{"compound": "triclinic CrMn2Fe4", "space_group": "#1", "method": "r²SCAN", "mean net atomic charge of Cr from Bader analysis [e]": 0.37, "mean net atomic charge of Mn from Bader analysis [e]": 0.14, "mean net atomic charge of Fe from Bader analysis [e]": -0.16}
{"compound": "hexagonal Hf2Fe3Ir", "space_group": "#194", "method": "r²SCAN", "mean net atomic charge of Hf from Bader analysis [e]": 1.47, "mean net atomic charge of Fe from Bader analysis [e]": -0.34, "mean net atomic charge of Ir from Bader analysis [e]": -1.92}
{"compound": "cubic PbMnO3", "method": "r²SCAN+U", "mean net atomic charge of Pb from Bader analysis [e]": 1.51, "mean net atomic charge of Mn from Bader analysis [e]": 1.98, "mean net atomic charge of O from Bader analysis [e]": -1.16}
{"compound": "monoclinic CsAg2LaBr6", "space_group": "#12", "method": "r²SCAN+rVV10", "mean net atomic charge of Cs from Bader analysis [e]": 0.88, "mean net atomic charge of Ag from Bader analysis [e]": 0.45, "mean net atomic charge of La from Bader analysis [e]": 2.00, "mean net atomic charge of Br from Bader analysis [e]": -0.63}
{"compound": "V6WMo3", "space_group": "P21/m", "method": "r²SCAN", "mean net atomic charge of V from Bader analysis [e]": 0.55, "mean net atomic charge of W from Bader analysis [e]": -1.06, "mean net atomic charge of Mo from Bader analysis [e]": -0.75}
{"compound": "monoclinic CaB5O8(OH)·H2O", "space_group": "#14", "method": "r²SCAN+rVV10", "mean net atomic charge of Ca from Bader analysis [e]": 1.69, "mean net atomic charge of H from Bader analysis [e]": 0.63, "mean net atomic charge of B from Bader analysis [e]": 2.43, "mean net atomic charge of O from Bader analysis [e]": -1.57}
{"compound": "orthorhombic V6WRu5", "space_group": "#65", "method": "r²SCAN", "mean net atomic charge of V from Bader analysis [e]": 1.06, "mean net atomic charge of W from Bader analysis [e]": -0.63, "mean net atomic charge of Ru from Bader analysis [e]": -1.14}
{"compound": "tetragonal Ca2FeIr4Si3", "space_group": "#115", "method": "r²SCAN", "mean net atomic charge of Ca from Bader analysis [e]": 1.43, "mean net atomic charge of Fe from Bader analysis [e]": 0.58, "mean net atomic charge of Ir from Bader analysis [e]": -1.70, "mean net atomic charge of Si from Bader analysis [e]": 1.12}
{"compound": "RbTl2BiF6", "space_group": "P21/c", "method": "r²SCAN", "mean net atomic charge of Rb from Bader analysis [e]": 0.91, "mean net atomic charge of Tl from Bader analysis [e]": 0.87, "mean net atomic charge of Bi from Bader analysis [e]": 2.21, "mean net atomic charge of F from Bader analysis [e]": -0.81}
{"compound": "monoclinic Ag3PdBr6Cl2", "space_group": "#12", "method": "r²SCAN+rVV10", "mean net atomic charge of Ag from Bader analysis [e]": 0.65, "mean net atomic charge of Pd from Bader analysis [e]": 0.69, "mean net atomic charge of Br from Bader analysis [e]": -0.26, "mean net atomic charge of Cl from Bader analysis [e]": -0.53}
{"compound": "cubic Fr2LiAmBr6", "space_group": "#225", "method": "r²SCAN+rVV10", "mean net atomic charge of Fr from Bader analysis [e]": 0.87, "mean net atomic charge of Li from Bader analysis [e]": 0.91, "mean net atomic charge of Am from Bader analysis [e]": 1.87, "mean net atomic charge of Br from Bader analysis [e]": -0.75}
{"compound": "orthorhombic La2Au3Zn2", "space_group": "#63", "method": "r²SCAN", "mean net atomic charge of La from Bader analysis [e]": 1.60, "mean net atomic charge of Au from Bader analysis [e]": -1.16, "mean net atomic charge of Zn from Bader analysis [e]": 0.14}
{"compound": "orthorhombic PdPt3Ge2", "space_group": "#26", "method": "r²SCAN", "mean net atomic charge of Pd from Bader analysis [e]": -0.02, "mean net atomic charge of Pt from Bader analysis [e]": -0.47, "mean net atomic charge of Ge from Bader analysis [e]": 0.71}
{"compound": "orthorhombic C4H5N3O5", "space_group": "#36", "method": "r²SCAN+rVV10", "mean net atomic charge of C from Bader analysis [e]": 1.43, "mean net atomic charge of H from Bader analysis [e]": 0.60, "mean net atomic charge of O from Bader analysis [e]": -1.13, "mean net atomic charge of N from Bader analysis [e]": -1.03}
{"compound": "orthorhombic CaRhP2O7", "space_group": "#74", "method": "r²SCAN", "mean net atomic charge of Ca from Bader analysis [e]": 1.70, "mean net atomic charge of Rh from Bader analysis [e]": 1.00, "mean net atomic charge of P from Bader analysis [e]": 3.87, "mean net atomic charge of O from Bader analysis [e]": -1.49}
{"compound": "orthorhombic SrPt3Al5", "space_group": "#63", "method": "r²SCAN", "mean net atomic charge of Sr from Bader analysis [e]": 1.47, "mean net atomic charge of Pt from Bader analysis [e]": -3.59, "mean net atomic charge of Al from Bader analysis [e]": 1.86}